First-principles data

Q: What does r²SCAN give for YHfPt₄Ge₂ (space group #187)?
A: The unit-cell volume (Z = 1) is 142.6 Å³.

Q: What does GGA-PBE give for Y₂ScAlO₆ (space group #123)?
A: The unit-cell volume (10 atoms) is 115.9 Å³ and the volume per atom is 11.59 Å³.

Q: What does HSE12s give for ScZrRuPt (space group I-4m2)?
A: The unit-cell volume is 138.6 Å³ and the number of formula units Z is 2.

Task: estimate the GGA-PBEsol result for Ca3EuP2Br2 (space group Pm).
Answer: unit-cell volume 211.2 Å³, number of formula units Z 1 and volume per atom 26.40 Å³

Task: estimate the r2SCAN+D3(BJ)-ATM result for In₅Ga₃Te₄Se₄ (space group #8).
Answer: unit-cell volume 953.9 Å³, number of atoms in the cell 32 and volume per atom 29.81 Å³

Task: estimate the DFT-LDA result for RuPt₂Al₃ (space group #123).
Answer: unit-cell volume 81.69 Å³ and number of atoms in the cell 6

Task: estimate the r²SCAN result for Co2Zn (space group I4/mmm).
Answer: unit-cell volume (Z = 2) 70.26 Å³

Task: estimate the PBEsol+D3(BJ) result for O (space group C2/m).
Answer: unit-cell volume (16 atoms) 179.9 Å³

Task: estimate the r²SCAN result for TlAtO3 (space group R3m).
Answer: unit-cell volume (hexagonal axes) 262.5 Å³ and number of atoms in the cell 15

Task: estimate the r²SCAN result for Y12Ni6Cd (space group Im-3).
Answer: unit-cell volume (38 atoms) 918.8 Å³ and volume per atom 24.18 Å³

Task: estimate the SCAN+rVV10 result for Sc₂ZnAl₃ (space group #166).
Answer: unit-cell volume (hexagonal axes) 313.0 Å³ and number of atoms in the cell 18

Task: estimate the GGA-PBEsol result for La3Co (space group Pnma).
Answer: unit-cell volume 441.0 Å³ and number of atoms in the cell 16

Task: estimate the MACE-MPA-0 (machine-learned potential) result for delta-TiCu.
Answer: unit-cell volume 28.86 Å³ and number of atoms in the cell 2

Task: estimate the r2SCAN+U+rVV10 result for HgMnWBr₇ (space group #12).
Answer: unit-cell volume (Z = 4) 1214 Å³

Q: What does r²SCAN give for La₃B₂ (space group #162)?
A: The unit-cell volume (20 atoms) is 521.0 Å³.

Q: What does PET-OMat-S (machine-learned potential) give for spinel ZnAl₂Se₄?
A: The unit-cell volume is 1223 Å³ and the number of atoms in the cell is 56.

Task: estimate the PET-MAD-S 1.6 (machine-learned potential) result for MgCdSe₂ (space group #160).
Answer: unit-cell volume (hexagonal axes, 12 atoms) 330.4 Å³ and volume per atom 27.53 Å³

Task: estimate the GGA-PBEsol result for CuAu-ordered InAlAs2 (space group P-4m2).
Answer: unit-cell volume (4 atoms) 101.5 Å³

Q: What does PET-OMat-S (machine-learned potential) give for spinel Co₂AlO₄?
A: The unit-cell volume (56 atoms) is 562.1 Å³ and the volume per atom is 10.04 Å³.

Task: estimate the r²SCAN result for Ba₃ZrRuO₇ (space group #107).
Answer: unit-cell volume 366.2 Å³ and number of formula units Z 2

Q: What does HSE give for KNaMgTe₂ (space group #119)?
A: The unit-cell volume (10 atoms) is 342.2 Å³.

Q: What does GGA-PBEsol give for YPtP (space group #187)?
A: The unit-cell volume (Z = 1) is 55.59 Å³ and the volume per atom is 18.53 Å³.

Task: estimate the GGA-PBEsol result for NbRhPb (space group F-43m).
Answer: unit-cell volume 238.9 Å³ and number of formula units Z 4

Q: What does r2SCAN+U give for NiV2O6 (space group C2/m)?
A: The unit-cell volume is 198.5 Å³, the number of formula units Z is 2 and the volume per atom is 11.03 Å³.